Calculated properties

Compound, Symmetry, Case, measured, Functional, Remark, Result
Co7Ga, I4/mmm, -, -, PBEsol+DMFT, -, Sommerfeld coefficient γ 77.424 mJ/(mol K²)
PrPdZn, P6̄2m, -, -, DFT-r2SCAN, -, energy above hull (E_hull) 15 meV per atom; D(EF) 0.63 per eV per atom; unenhanced Sommerfeld coefficient γ 4.44 mJ/(mol K²); crystallographic density Dx 8.15 g/cc
LaRh₃Sb₂, C2/m, -, -, "r2SCAN, harmonic, at constant volume", -, r2SCAN harmonic phonon heat capacity at 298 K 143.4 J/(mol K)
AgCrTe₄, P2/m, -, -, r2SCAN+rVV10, -, energy above hull (E_hull) 32 meV per atom; cohesion energy 3.01 eV/atom; D(EF) 0.29 per eV per atom; unenhanced Sommerfeld coefficient γ 4.14 mJ/(mol K²); crystallographic density Dx 6.72 g/cc; formation energy per atom including spin-orbit coupling -0.189 eV/atom
CoAu₂Sn₆, P2₁/c, -, -, DFT-r2SCAN, -, energy above hull (E_hull) 118 meV per atom; cohesion energy 3.41 eV/atom; D(EF) 0.47 per eV per atom; unenhanced Sommerfeld coefficient γ 9.99 mJ/(mol K²); crystallographic density Dx 9.48 g/cc; formation energy per atom including spin-orbit coupling 0.053 eV/atom
Ti₉InAl₂, P4/mmm, -, -, DFT-r2SCAN, -, energy above hull (E_hull) 29 meV per atom; cohesion energy 4.55 eV/atom; D(EF) 0.91 per eV per atom; unenhanced Sommerfeld coefficient γ 25.7 mJ/(mol K²); crystallographic density Dx 4.85 g/cc
Y₂Ni₂Te, P6̄m2, -, -, PBEsol+DMFT, -, Sommerfeld coefficient γ 15.575 mJ/(mol K²)
Th₂CuAuAl₆, P4mm, -, -, DFT-r2SCAN, -, energy above hull (E_hull) 2 meV per atom; cohesion energy 4.62 eV/atom; D(EF) 0.40 per eV per atom; unenhanced Sommerfeld coefficient γ 9.5 mJ/(mol K²); crystallographic density Dx 7.55 g/cc; formation energy per atom including spin-orbit coupling -0.558 eV/atom
amorphous SnO₂-doped In₂O₃ (18.2 mol% SnO₂), -, -, -, r2SCAN+rVV10, a learned potential made the glass, vibrational contribution to the entropy at room temperature 2.68 k_B per atom; zero-point energy (ZPE) 60.6 meV per atom
Sc₂AlN₃, P3̄m1, -, -, DFT-PBEsol, -, lowest q = 0 optical phonon frequency ν_opt (minus sign if imaginary) 185.8 cm^-1; αV/3 (300 K) 7.841 ppm/K; CTE perpendicular to c at room temperature 7.664 ppm/K; linear thermal expansion coefficient parallel to the c axis at room temperature 8.194 ppm/K; Grüneisen coefficient at a temperature of 300 K 1.789; Cp at room temperature 110.88 J/(mol K)
"a-In₂O₃–SnO₂–WO₃ (44.9 mol% In₂O₃, 34.8 mol% SnO₂, 20.3 mol% WO₃)", -, -, -, r2SCAN+rVV10, a learned potential made the glass, vibrational contribution to the entropy at room temperature 2.59 k_B per atom; zero-point energy (ZPE) 65.1 meV per atom
Bi₂ZnFeO₆, R3, -, -, r2SCAN+U, -, S_vib(50 K) 24 J/(mol K); S_vib(100 K) 72 J/(mol K); S_vib(200 K) 170 J/(mol K); S_vib(298 K) 247 J/(mol K); S_vib(600 K) 406 J/(mol K); S_vib(1000 K) 530 J/(mol K)
Y₂Pd₃Sn₅, Cmc2₁, -, -, DFT-r2SCAN, -, energy above hull (E_hull) 10 meV per atom; cohesion energy 4.38 eV/atom; D(EF) 0.42 per eV per atom; unenhanced Sommerfeld coefficient γ 9.8 mJ/(mol K²); crystallographic density Dx 8.25 g/cc; formation energy per atom including spin-orbit coupling -0.688 eV/atom
KMo₃S₃, P6₃/m, -, -, DFT-r2SCAN, -, energy above hull (E_hull) 0.0 meV per atom; cohesion energy 4.75 eV/atom; D(EF) 0.007 per eV per atom; unenhanced Sommerfeld coefficient γ 0.112 mJ/(mol K²); crystallographic density Dx 4.68 g/cc
D022 VPt₃, I4/mmm, under uniaxial strain of -1% in the [001] direction, -, PBEsol+DMFT, -, Sommerfeld coefficient γ 16.116 mJ/(mol K²)
Sr3Au3Sn8, C2/m, -, -, DFT-r2SCAN, -, energy above hull (E_hull) 101 meV per atom; cohesion energy 3.40 eV/atom; D(EF) 0.33 per eV per atom; unenhanced Sommerfeld coefficient γ 10.9 mJ/(mol K²); crystallographic density Dx 7.98 g/cc; formation energy per atom including spin-orbit coupling -0.424 eV/atom
Sc₄HfN₄, I4/m, -, -, DFT-r2SCAN, -, energy above hull (E_hull) 58 meV per atom; cohesion energy 6.52 eV/atom; D(EF) 0.26 per eV per atom; unenhanced Sommerfeld coefficient γ 5.58 mJ/(mol K²); crystallographic density Dx 5.97 g/cc; formation energy per atom including spin-orbit coupling -1.896 eV/atom
AgH₃C₅O₃S, P1̄, -, -, DFT-r2SCAN, -, "constant-volume heat capacity (Cv, 50 K) 39 J/(mol K); constant-volume heat capacity (Cv, 100 K) 69 J/(mol K); constant-volume heat capacity (Cv, 200 K) 114 J/(mol K); constant-volume heat capacity (Cv, 298 K) 151 J/(mol K); constant-volume heat capacity (Cv, 600 K) 229 J/(mol K); constant-volume heat capacity (Cv, 1000 K) 273 J/(mol K)"
TaMnPt₂, I4/mmm, -, -, DFT-r2SCAN, -, energy above hull (E_hull) 37 meV per atom; cohesion energy 6.32 eV/atom; D(EF) 0.31 per eV per atom; unenhanced Sommerfeld coefficient γ 2.88 mJ/(mol K²); crystallographic density Dx 17.05 g/cc; formation energy per atom including spin-orbit coupling -0.680 eV/atom
HfTaW₁₄, Cmmm, -, -, DFT-r2SCAN, -, energy above hull (E_hull) 40 meV per atom; cohesion energy 7.89 eV/atom; D(EF) 0.35 per eV per atom; unenhanced Sommerfeld coefficient γ 13.4 mJ/(mol K²); crystallographic density Dx 18.75 g/cc; formation energy per atom including spin-orbit coupling -0.017 eV/atom
Sc₃ZnO, P6₃/m, -, -, DFT-r2SCAN, -, energy above hull (E_hull) 62 meV per atom; cohesion energy 4.73 eV/atom; D(EF) 0.29 per eV per atom; unenhanced Sommerfeld coefficient γ 3.40 mJ/(mol K²); crystallographic density Dx 4.30 g/cc
VGa₂Al, I4̄m2, -, -, DFT-r2SCAN, -, energy above hull (E_hull) 20 meV per atom; cohesion energy 3.76 eV/atom; D(EF) 0.15 per eV per atom; unenhanced Sommerfeld coefficient γ 1.44 mJ/(mol K²); crystallographic density Dx 6.30 g/cc
MgTiPt₂Bi₂, I4̄2d, -, -, DFT-r2SCAN, -, energy above hull (E_hull) 4 meV per atom; cohesion energy 4.36 eV/atom; D(EF) 0.03 per eV per atom; unenhanced Sommerfeld coefficient γ 0.48 mJ/(mol K²); crystallographic density Dx 11.18 g/cc; formation energy per atom including spin-orbit coupling -0.576 eV/atom
Ta₄N, C2/m, -, -, "PET-MAD, harmonic, on a structure that the potential relaxed and DFT didn't", -, "ω_upper/ω_lower of the lowest phonon gap (MLIP, 1 if none) 1.78; zero-point energy from a machine-learned potential 40.4 meV per atom; vibrational entropy at 298 K from a machine-learning potential 155.5 J/(mol K)"
TaFeB₄ (112̄0), P6/mmm, 9.3 Å slab, -, PBEsol+DMFT, -, Sommerfeld coefficient γ 10.548 mJ/(mol K²)
Li7Mg, Fm-3m, -, -, DFT-r2SCAN, -, energy above hull (E_hull) 2 meV per atom; cohesion energy 1.60 eV/atom; D(EF) 0.50 per eV per atom; unenhanced Sommerfeld coefficient γ 9.36 mJ/(mol K²); crystallographic density Dx 0.73 g/cc
Ti₂Ag, I4/mmm, -, -, DFT-r2SCAN, -, "constant-volume heat capacity (Cv, 50 K) 19.5 J/(mol K); constant-volume heat capacity (Cv, 100 K) 44.7 J/(mol K); constant-volume heat capacity (Cv, 200 K) 64.2 J/(mol K); constant-volume heat capacity (Cv, 298 K) 69.6 J/(mol K); constant-volume heat capacity (Cv, 600 K) 73.5 J/(mol K); constant-volume heat capacity (Cv, 1000 K) 74.4 J/(mol K)"
a-Al₀.₄₁Si₀.₃₂Ba₀.₂₇O₁.₁₃N₀.₂₆, -, -, -, r2SCAN+rVV10, a learned potential made the glass, vibrational contribution to the entropy at room temperature 2.13 k_B per atom; zero-point energy (ZPE) 85.9 meV per atom
ZrSiTe, P4/nmm, -, "density 6.309 g/cm³ (tetragonal, X-ray density from lattice parameters)", r2SCAN+rVV10, -, energy above hull (E_hull) 0.0 meV per atom; cohesion energy 5.35 eV/atom; D(EF) 0.21 per eV per atom; unenhanced Sommerfeld coefficient γ 1.47 mJ/(mol K²); crystallographic density Dx 6.12 g/cc; formation energy per atom including spin-orbit coupling -0.913 eV/atom
ReFePt, P3m1, -, -, PBEsol+DMFT, not the ground state, Sommerfeld coefficient γ 14.724 mJ/(mol K²)
Ca₅Al₃, I4/mcm, -, -, DFT-r2SCAN, -, energy above hull (E_hull) 33 meV per atom; cohesion energy 2.85 eV/atom; D(EF) 0.59 per eV per atom; unenhanced Sommerfeld coefficient γ 11.12 mJ/(mol K²); crystallographic density Dx 1.87 g/cc
Ag₅AuTe₃, C2/c, -, -, DFT-r2SCAN, -, energy above hull (E_hull) 73 meV per atom; cohesion energy 2.76 eV/atom; D(EF) 0.04 per eV per atom; unenhanced Sommerfeld coefficient γ 0.81 mJ/(mol K²); crystallographic density Dx 8.51 g/cc; formation energy per atom including spin-orbit coupling -0.019 eV/atom